Computed values

Formula, Symmetry, Method, Reflectance (450 nm) [%], Reflectance (550 nm) [%], Reflectance (633 nm) [%], Reflectance (650 nm) [%]
Pd9Ca2Ba, R-3m, r2SCAN meta-GGA, 50, 57, 58, 57
Mg2Ag2Au3, C2/m, r2SCAN meta-GGA, 65, 73, 81, 83
CrRu3, P63/mmc, r2SCAN meta-GGA, 69, 68, 66, 65
Ru5V4Li, P4/mmm, r2SCAN meta-GGA, 64, 64, 63, 63
Bi2InTi5, I4/mcm, r2SCAN meta-GGA, 44, 44, 47, 48
Zn3Zr, Pmmn, r2SCAN meta-GGA, 38, 43, 50, 51
Co4Mn, I4/m, r2SCAN meta-GGA, 57, 59, 60, 60
Ta4BS5, C2/m, r2SCAN meta-GGA, 49, 45, 44, 44
La2NiIrGa, P4/nmm, r2SCAN meta-GGA, 49, 52, 56, 57
PbTl2Pd3Ca3, Amm2, r2SCAN meta-GGA, 52, 63, 65, 66
Ni4BP, C2/c, r2SCAN meta-GGA, 46, 52, 55, 55
PdTiHf, I4mm, r2SCAN meta-GGA, 57, 61, 61, 63